Simulation summary

When tetragonal zircon BiO4V (#141) is calculated with LAK, the volume of the unit cell (Z = 4) is 353.1 Å³.

We ran PET-OMAD-S (machine-learned potential) on NbSi (Pnma) and found that its cell volume V is 121.2 Å³ and its number of formula units Z is 4.